1. rhombohedral AlBiO₃ [R3̄]: r²SCAN+rVV10 elastic constant (C11) 220 GPa, elastic constant (C12) 66.7 GPa, elastic constant (C13) 21.6 GPa, elastic constant (C33) 24.9 GPa, elastic constant (C44) 21.5 GPa, elastic constant (C14) 5.7 GPa
2. orthorhombic Cu₅Mg₁₃Y₅ [Cmcm]: r²SCAN elastic constant (C11) 65.5 GPa, elastic constant (C12) 53.1 GPa, elastic constant (C13) 47.0 GPa, elastic constant (C22) 73.5 GPa, elastic constant (C23) 27.4 GPa, elastic constant (C33) 83.1 GPa
3. orthorhombic AlYB₄ [Pbam]: r²SCAN elastic constant (C11) 510 GPa, elastic constant (C12) 61.2 GPa, elastic constant (C13) 44.9 GPa, elastic constant (C22) 511 GPa, elastic constant (C23) 50.1 GPa, elastic constant (C33) 335 GPa
4. orthorhombic Al₈Rh₂Fe [Immm]: r²SCAN elastic constant (C44) 109 GPa, elastic constant (C55) 102 GPa, elastic constant (C66) 70.3 GPa
5. monoclinic Ba₃Ge₄P₆ [P2₁/m]: r²SCAN+rVV10 elastic constant (C46) 0.0 GPa
6. tetragonal In₆ScCa [P4/mmm]: r²SCAN elastic constant (C11) 81.1 GPa, elastic constant (C12) 37.3 GPa, elastic constant (C13) 35.5 GPa, elastic constant (C33) 85.6 GPa, elastic constant (C44) 27.8 GPa, elastic constant (C66) 26.2 GPa
7. hexagonal ZrHfGeC [P6̄m2]: r²SCAN elastic constant (C11) 276 GPa, elastic constant (C12) 81.7 GPa, elastic constant (C13) 109 GPa, elastic constant (C33) 281 GPa, elastic constant (C44) 111 GPa
8. TaTe3 [Cmcm]: r²SCAN+rVV10 elastic constant (C44) 11.7 GPa, elastic constant (C55) 42.0 GPa, elastic constant (C66) 19.8 GPa